| Compound | Symmetry | Theory | Result |
|---|---|---|---|
| Hf₂Zr₃TaC₃N₃ | P2/m | DFT (r2SCAN) | cell volume V (Z = 1) 144.4 Å³ |
| wurtzite aluminum arsenide | - | PET-MAD-S 1.6 (machine-learned potential) | cell volume V (4 atoms) 91.78 Å³ |
| LiCa₂AgP₂ | P6̄m2 | SOGGA11 | cell volume V 127.5 Å³; number of formula units Z 1 |
| In6P3AsSb2 | P3m1 | HISS | cell volume V (12 atoms) 341.3 Å³ |
| ZnBi₂ | P3̄m1 | vdW-DF2 | cell volume V (Z = 1) 101.9 Å³ |
| ZrInSn2 | P4/mmm | DFT (LDA) | cell volume V 88.92 Å³; number of atoms in the cell 4; volume per atom 22.23 Å³ |
| K₃LiPu₂S₆ | C2/m | r²SCAN+rVV10 | cell volume V (24 atoms) 606.2 Å³ |
| NbTaMo2 | P4/mmm | DFT-PBEsol | cell volume V 65.20 Å³; number of formula units Z 1 |
| Ba | Im-3m | DFT-PBEsol | cell volume V (2 atoms) 117.4 Å³ |
| Cs6ICl5 | C2/m | r²SCAN+rVV10 | cell volume V (24 atoms) 1051 Å³ |
| RuRhAgAl | F4̄3m | DFT (r2SCAN) | cell volume V (Z = 4) 231.2 Å³ |
| BaSrO₂ | R3̄m | DFT (r2SCAN) | cell volume V (hexagonal axes) 232.2 Å³; number of formula units Z 3; volume per atom 19.35 Å³ |
| RbNaO | R3̄m | hybrid DFT (HSE06) | cell volume V (hexagonal axes) 417.6 Å³; number of formula units Z 6; volume per atom 23.20 Å³ |
| Tl2ReI2Br4 | C2/m | r²SCAN+rVV10 | cell volume V (18 atoms) 578.5 Å³ |
| Zr₅Pb₃Si | P6₃/mcm | DFT (r2SCAN) | cell volume V (Z = 2) 396.4 Å³ |
| Ti₄VGe₃ | P3̄1m | DFT (r2SCAN) | cell volume V 248.5 Å³; number of atoms in the cell 16 |